DFT results

- GaSc2P (Cmcm, No. 63): r2SCAN energy of the cheapest swap of two unlike atoms 3.33 eV
- RhTbAs (Pnma, No. 62): r2SCAN (remark: another defect is cheaper) energy of the cheapest swap of two unlike atoms 2.57 eV
- Bi3AsTe6 (Pm, No. 6), elements: metals: r2SCAN energy of the cheapest swap of two unlike atoms -0.22 eV
- ZnAs (Pbca): r2SCAN+rVV10 energy of the cheapest swap of two unlike atoms 2.27 eV
- CoMn (Pm-3m, No. 221), elements: metals: r2SCAN energy of the cheapest swap of two unlike atoms -0.43 eV